Computed values

HSE06 gives B migration by the interstitial mechanism in LaAlO3 (rhombohedral, charge +3) (remark: this method missed its lab check) a migration barrier (within the (0 0 1) plane) of 1.52 eV.
LDA predicts that the Ca3YZr2N6(010) surface [C2/m, #12] (5.0 Å thick) has a work function of 3.45 eV.
r²SCAN+rVV10 predicts that Ba2Pd6BiTe [C2/m, #12] has a field gradient Vzz (Ba) of 3.65 ×10²¹ V/m², a field gradient's asymmetry (Ba) of 0.66, a quadrupole coupling size (Ba) of 20.8 MHz, a highest NQR line (Ba) of 11.1 MHz, a field gradient Vzz (Bi) of 16.4 ×10²¹ V/m² and a field gradient's asymmetry (Bi) of 0.14.
PBEsol predicts that the Vac_Se^{0} defect in Pd7AgSe2 [I4/mmm, #139] (relative to the pure elements, supercell of 30 atoms) has a formation energy of 1.71 eV.
r2SCAN gives CaSc3Pd8 [R3m] a colour CIELAB (L*) of 82, a colour CIELAB (a*) of 1, a colour CIELAB (b*) of 2 and a colour CIELAB (C*) of 2.
r2SCAN gives TiMo3 [P4/mmm, #123] a bulk modulus of 224 GPa.
r2SCAN gives SrAu4ZnAl2 [R-3m, #166] a states at the Fermi level per eV per atom of its element (Sr 4d) of 0.44, a states at the Fermi level per eV per atom of its element (Au 5d) of 0.084, a states at the Fermi level per eV per atom of its element (Zn 3d) of 0.006 and a states at the Fermi level per eV per atom of its element (Al 3p) of 0.42.
MGGAC predicts that Ca2RhZnO6 [C2/m, #12] (at 2.5 gigapascals) has a largest spin moment on one atom of 1.534 μB.
r²SCAN+rVV10 predicts that Ag2CdGeTeSe3 [Cm, #8] has a bulk modulus of 47 GPa.
r2SCAN gives Hf2ZrSn [P4/mmm, #123] a permittivity at 633 nm (ε1) of -5.9 and a permittivity at 633 nm (ε2) of 14.
r²SCAN+rVV10 gives Pu2TeI2 [R-3m, #166] a net magnetic moment of 2.39 μB per atom.
r²SCAN+rVV10 gives Sr2ZnO2Br2 [I4/mmm, #139] a distance to the next valence band of 1.47 eV.